Calculations on Al4AgAu3La2 (P-4m2, No. 115) with SevenNet-0 (machine-learned potential) yield a unit cell volume (Z = 1) of 211.1 Å³ and a volume per atom of 21.11 Å³.
Calculations on Cs16OF15 (R-3m) with r²SCAN yield a unit-cell volume (hexagonal axes) of 2328 Å³ and a number of atoms in the cell of 96.
With PBE, we obtain for SnSi2 (C2/m) a volume of the unit cell (12 atoms) of 299.7 Å³.
Calculations on Ni3S4 (R-3m, No. 166) with r2SCAN+rVV10 yield a unit cell volume (hexagonal axes, Z = 3) of 314.2 Å³.
With PET-OMat-S (machine-learned potential), we obtain for K2NiF4-type HfSr2O4 a unit cell volume of 217.0 Å³, a number of atoms in the cell of 14 and a volume per atom of 15.50 Å³.
With r²SCAN, we obtain for SnS2 (Fd-3m, No. 227) a unit-cell volume (48 atoms) of 1135 Å³.
With PBE+D3(BJ), we obtain for Ti2Cl3Br3 (R3, No. 146) a unit cell volume (hexagonal axes) of 592.5 Å³, a number of formula units Z of 3 and a volume per atom of 24.69 Å³.
With r2SCAN+rVV10, we obtain for MgAl2O4 spinel (Fd-3m) a conventional cell volume (56 atoms) of 525.8 Å³.
Calculations on GaLuSeS (R3m, No. 160) with r²SCAN yield a conventional cell volume (hexagonal axes, 12 atoms) of 292.7 Å³.
With PBEsol, we obtain for Ga4In3P6As (Cm, No. 8) a cell volume (Z = 2) of 633.4 Å³.
Calculations on GaInO3 II with MACE-MPA-0 (machine-learned potential) yield a unit-cell volume (Z = 2) of 120.1 Å³ and a volume per atom of 12.01 Å³.
Calculations on ordered K0.25Na0.75Au2 (P3m1, No. 156) with PET-MAD-S 1.6 (machine-learned potential) yield a cell volume of 252.3 Å³ and a number of atoms in the cell of 12.
Calculations on NbAmCu2Ra2O8 (P4/mmm, No. 123) with r2SCAN+U yield a volume of the conventional unit cell of 194.3 Å³ and a number of formula units Z of 1.
Calculations on TiO2-II (Pbcn, No. 60) with MACE-MPA-0 (machine-learned potential) yield a unit cell volume (Z = 4) of 126.9 Å³.
With mBEEF, we obtain for Cu2Co (P-3m1, No. 164) a unit cell volume (3 atoms) of 33.90 Å³.
With LDA, we obtain for ScLaO3 (R-3c, No. 167) a conventional cell volume (hexagonal axes) of 382.1 Å³ and a number of atoms in the cell of 30.